The (11-2) surface plane of Ba3Pt2Zn2As4 [C2/m] was studied in DFT-r2SCAN, where its surface formation energy equals 0.50 J/m^2.